O4 Si1 Zr1 [I4̄] (on the lattice of TiSiO4) was studied in HSE06+BSE, where its binding energy of the lowest direct exciton equals 1.613 eV, its energy of the lowest bright exciton equals 5.053 eV and its refractive index at 589 nm with excitons equals 1.660. Measurements on unstrained O4 Si1 Zr1 (zircon, I41/amd) find a refractive index of 1.95 (average).
Within HSE06+BSE, vacancy-ordered double perovskite Rb₂SnCl₆ [Fm3̄m] is found to have a binding energy of the lowest direct exciton of 1.319 eV and an energy of the lowest bright exciton of 3.191 eV.
Mg1 O4 S1 [Pmn2₁] (on the lattice of CdSO4) was studied in HSE06+BSE, where its binding energy of the lowest direct exciton equals 1.365 eV and its refractive index at 589 nm with excitons equals 1.639. In experiments on unstrained Mg1 O4 S1 (rhombic), the refractive index is 1.56 (at 589 nm).
As1 Li5 O5 [C2/m] was studied in HSE06+BSE, where its binding energy of the lowest direct exciton equals 1.293 eV and its refractive index at 589 nm with excitons equals 1.873.